First-principles data

## KNaZr2O6 (Cm)
DFT-r2SCAN results
static εr: 13.5

## triclinic Ga7N3Sb3As (P1)
DFT-r2SCAN results
Ga7N3As4–Ga7N3Sb4 mixing energy (R3 endmembers as reference): 13.53 meV per atom

## hexagonal CsY2TlSe4 (P-6m2)
DFT-PBEsol results
lowest zone-center optical phonon frequency (negative if imaginary): 37.46 1/cm

## rhombohedral Li8LuO6 (R-3)
DFT-r2SCAN results
enthalpy of formation: -2.18 eV/atom

## Na3WO4 (I-42m)
DFT-PBEsol results
calculated band gap Eg: 0.00 eV

## orthorhombic CrCu3 (Pmmn)
MS0 results
average DOS within approximately ±0.2 eV of the Fermi level: 0.438 states/eV per atom
maximum local spin moment: 3.520 Bohr magnetons

## rhombohedral SrNiCl6 (R-3m)
DFT (LDA) results
lowest zone-center optical phonon frequency (negative if imaginary): -58.56 1/cm

## triclinic Pr4V5Si4O22 (P-1)
r2SCAN+U results
elastic modulus c45: -0.1 GPa
elastic modulus c46: -3.1 GPa
elastic modulus c56: 1.9 GPa

## rock-salt SrS
r2SCANh results
enthalpy of formation: -2.50 eV/atom
measured: formation enthalpy -108.3 kcal/mol (298 K)

## tetragonal Fe5Ir (P4/mmm)
DFT-r2SCAN results
imaginary dielectric function ε2 (interband only) at 0.5 eV: 53
imaginary dielectric function ε2 (interband only) at 0.75 eV: 45
imaginary dielectric function ε2 (interband only) at 1 eV: 35
imaginary dielectric function ε2 (interband only) at 1.25 eV: 24
imaginary dielectric function ε2 (interband only) at 1.5 eV: 21
imaginary dielectric function ε2 (interband only) at 2 eV: 20

## P-3m1 Ge2Sb2Te5(0001) on P4mm BaTiO3(110)
r2SCAN+rVV10 results
work of separation W_sep: 0.322 J/m²
minimum atom–atom distance between film and substrate: 2.81 Å
interface dipole: 0.0528 eV

## monoclinic V2FePd8 (C2/m)
DFT-r2SCAN results
magnetization: 0.009 T
spin polarisation at the Fermi level: -50 %

## tetragonal PtSi (I4/mcm)
DFT-r2SCAN results
platinum 5d density of states at the Fermi energy per eV per platinum atom: 0.084
silicon 3p density of states at the Fermi energy per eV per silicon atom: 0.17

## Cu3SbSe4 (I-42m), Nb substituting for Sb, 1 in 4
r2SCAN+SOC results
remark: doubtful: it includes the strain energy of another functional's geometry
substitution energy E_sub: -1.68 eV

## tetragonal CoCd4Po5 (I-4)
r2SCAN+rVV10 shifted to the HSE06 gap results
calculated absorption onset energy minus bandgap: 0.03 eV
direct absorption onset at α = 10 μm⁻¹: 1.30 eV
589 nm absorption coefficient due to k-conserving transitions: 15 per μm
ideal solar cell efficiency η (thickness L = 0.5 μm, direct absorption): 23.6 %

## tetragonal Hf2ZrZn (P4/mmm)
DFT-r2SCAN results
EFG Vzz (Hf): 3.49 ×10²¹ V/m²
EFG asymmetry (Hf): 0.00
Hf NQCC (absolute value): 285 MHz
maximum hafnium nuclear quadrupole resonance (NQR) frequency: 61.0 MHz
EFG Vzz (Zr): -1.22 ×10²¹ V/m²
EFG asymmetry (Zr): 0.00

## tetragonal CaMgAg4Au (I-4m2)
rVV10 results
remark: doubtful: it includes the strain energy of another functional's geometry
enthalpy of formation: -0.29 eV/atom

## rhombohedral MnNi2Zn4 (R-3m)
DFT-HSE06 results
remark: doubtful
lowest zone-center optical phonon frequency (negative if imaginary): 87.37 1/cm

## tetragonal SmOBr (P4/nmm), conduction-band electrons
r2SCAN+SOC results
peak τ-scaled power factor σS²/τ at 300 K: 21 ×10¹⁰ W/(m K² s)
peak τ-scaled power factor σS²/τ at 600 K: 58 ×10¹⁰ W/(m K² s)
peak τ-scaled power factor σS²/τ at 900 K: 87 ×10¹⁰ W/(m K² s)

## (HfO2)0.32(TeO2)0.68 glass
r2SCAN+rVV10 results
remark: a learned potential made the glass
specific mass: 6.28 g/cm^3

## tetragonal Ca2CrO3Br (P4/nmm)
rVV10 results
remark: not the ground state
harmonic mean of the directional hole effective masses: 2.809 m_0
maximum local spin moment: 2.681 Bohr magnetons
MAE per atom (> 0 for easy axis): 0.002 meV per atom
volumetric magnetocrystalline anisotropy Kmc (positive for easy axis, negative for easy plane): 0.017 MJ/m³
orbital magnetic moment μL of the most magnetic species: -0.029 Bohr magnetons

## orthorhombic Cd5P2I4 (C222)
a fit to the RPA's screening (on r2SCAN's bands) results
screening wave vector: 1.15 Å⁻¹

## tetragonal Ta5W4 (I4/mmm)
DFT-r2SCAN results
average volume per atom: 17.0 Å3/atom

## O66.67Te33.33 glass, Cl_O
DFT-HSE06 results
remark: this method failed its lab check; a learned potential made the glass; the carrier often lies away from the defect
std. dev. of the 0/-1 charge transition level (above VBM, over sites): 0.30 eV
std. dev. of the +1/-1 charge transition level (above VBM, over sites): 0.17 eV

## trigonal Na2PtC2 (P-3m1)
DFT-r2SCAN results
nearest-neighbour C–C distance: 1.26 Å
Pt–C nearest-neighbor distance: 1.96 Å
Na–C nearest-neighbor distance: 2.65 Å

## hexagonal Zr3C2As (P6_3/mmc)
DFT-r2SCAN results
bulk modulus B0: 187 GPa

## monoclinic Ac2MnSnO6 (C2/m)
r2SCAN+U results
magnetic transition temperature from mean-field theory (MFT): 24 K
TCW: -60 K
magnon bandwidth: 4.5 meV
spin-wave velocity along the fastest direction: 2.8 km s⁻¹
magnon velocity (minimum): 0.32 km s⁻¹

## C9H11BO4 (P-1)
DFT-HSE06 results
calculated band gap Eg: 4.68 eV

## hexagonal YMgIn (P-62m), v_Y (q = 0), at the Y-rich extreme
DFT-r2SCAN results
defect formation enthalpy ΔHf: 2.92 eV

## triclinic C20H14ClFeNO2 (P-1)
r2SCAN+rVV10 results
EFG Vzz (N): -7.72 ×10²¹ V/m²
EFG asymmetry (N): 0.20
N NQCC (absolute value): 3.82 MHz
maximum nitrogen nuclear quadrupole resonance (NQR) frequency: 3.05 MHz
EFG Vzz (Fe): 10.6 ×10²¹ V/m²
EFG asymmetry (Fe): 0.23

## RbCs5P2 (P3m1)
DFT-PBEsol results
average volume per atom: 42.8 Å3/atom

## orthorhombic Ag3AsS4 (Pmn2_1)
DFT-PBEsol results
remark: doubtful
calculated widest gap in the density of states around EF: 0.831 eV